DFT results

| Compound | Space group | System | Method | Remark | Seebeck coefficient α for a doping density of 1e+18/cm³ at room temperature [μV K⁻¹] | Seebeck coefficient α for a doping density of 1e+19/cm³ at room temperature [μV K⁻¹] | Seebeck coefficient α for a doping density of 1e+20/cm³ at room temperature [μV K⁻¹] | Seebeck coefficient α for a doping density of 1e+21/cm³ at room temperature [μV K⁻¹] |
|---|---|---|---|---|---|---|---|---|
| AuKSe2 | P4/mbm, no. 127 | holes | r2SCAN with spin–orbit coupling | The undoped crystal's own electrons and holes change the coefficient by 10 μV/K or more up to 10¹⁹ per cm³ at 900 K, and the second set's often at heavier doping and lower temperature too. Those values, of which some even have their sign reversed, hang on the gap, and on giving electrons and holes the same relaxation time. r2SCAN usually makes a gap too narrow. HSE06 gives these bands a gap of 1.60 eV | 582 | 384 | 194 | 67 |